Within r2SCAN+rVV10, GaSn5Te6 (#12) is found to have a theoretical energy band gap of 0.0 eV.